Formula; Symmetry; Method; Remark; Result
tetragonal BaSrScGaSnO3; P4/nmm; DFT (r2SCAN); -; magnetic moment per formula unit 0.00 μB
sanmartinite (ZnWO4); -; hybrid DFT (HSE06); -; net magnetic moment 0.00 μB/formula unit
cubic Ni3IrN; Pm-3m; DFT (r2SCAN); the magnetic order is undecided; total magnetic moment per formula unit 0.21 μB
triclinic LiVOF4; P-1; DFT (r2SCAN); -; total magnetic moment per formula unit 0.00 μB
monoclinic Ta5W5Mo2; C2/m; DFT (r2SCAN); -; net magnetic moment 0.00 μB per formula unit
SrCuTiS3; Cmcm; DFT (r2SCAN); the magnetic order is undecided; magnetic moment 0.00 μB/formula unit
Chevrel-phase BaMo6S8; -; DFT (r2SCAN); -; net moment 1.93 μB/formula unit
orthorhombic CoMnCrO4; Imma; r2SCAN+U; -; total magnetic moment 0.00 μB/formula unit
orthorhombic Y2TiIn2; Immm; LDA (VWN); another spin order may be lower; total magnetic moment 1.26 μB per formula unit
tetragonal LiYbF4; -; r2SCAN+rVV10; the magnetic order is undecided; magnetic moment per formula unit 1.00 μB
monoclinic Ba3CuGa2; C2/c; DFT (r2SCAN); -; total spin moment 0.00 μB/formula unit
cubic NaTl2ScI6; Fm-3m; DFT (r2SCAN); -; total magnetic moment 0.00 μB per formula unit
zinc-blende MnTe; -; r2SCAN+rVV10; -; total magnetic moment 0.00 μB per formula unit
tetragonal K2InBrF4; P4/mmm; DFT (r2SCAN); -; magnetic moment 0.00 μB/formula unit
tetragonal Zr21S8; I4/m; DFT (r2SCAN); -; total magnetic moment per formula unit 0.00 μB
CoNiAgIr; Pmm2; r2SCAN+rVV10; another spin order may be lower; total spin moment 3.64 μB/formula unit
orthorhombic Sr4PdCu3; Pmm2; DFT (r2SCAN); -; total magnetic moment per formula unit 0.00 μB
Cs3NiF7; P4/mbm; r2SCAN+U; -; total magnetic moment per formula unit 0.00 μB
hexagonal La7Pd3; P6_3mc; BEEF-vdW; -; total magnetic moment per formula unit 0.00 μB
tetragonal Sc8CoAu5Cu2; I4/mmm; N12; -; magnetic moment 0.16 μB/formula unit
monoclinic Gd3As2Te; C2/m; DFT (r2SCAN); the magnetic order is undecided; net magnetic moment 0.00 μB per formula unit
cubic CaTiF6; Fm-3m; DFT (r2SCAN); -; net magnetic moment 0.00 μB/formula unit
TaRh2; Pnma; DFT (r2SCAN); -; net magnetic moment 0.00 μB/formula unit
cubic Ba3Ir4Sb4; I-43m; DFT (PBEsol); -; magnetic moment 0.00 μB/formula unit